Computed values

Within r2SCAN, Fe2RhGe in F-43m is found to have a density of 9.39 g/cm³, an energy above competing phases of 63 meV/atom, a cohesive energy of 4.88 eV/atom and a states at Fermi level of 0.56 per eV per atom.